We ran DFT (PBE) on ScAl2GaN4 [R-3m] and found that its electron effective mass is 0.47 m0.
We ran HSE06 hybrid DFT on silver gallate [Pna21] and found that its computed energy gap is 1.85 eV. In the lab, it shows a band gap of 2.1 eV (β).
When In3P2As [P3m1] is calculated with PET-OMAD-S (machine-learned potential), the polycrystalline shear modulus in the Voigt-Reuss-Hill approximation is 29.36 GPa, the E_VRH is 75.94 GPa, the c11 is 107.6 GPa, the c12 is 41.48 GPa, the c13 is 34.59 GPa and the c33 is 114.6 GPa.
We ran DFT (PBEsol) on CsCl-type YZn (+2% biaxial strain in (001), no Poisson relaxation) and found that its computed energy gap is 0.00 eV. When unstrained YZn (Pm-3m) is measured, the band gap is 0 eV (a metal, no gap).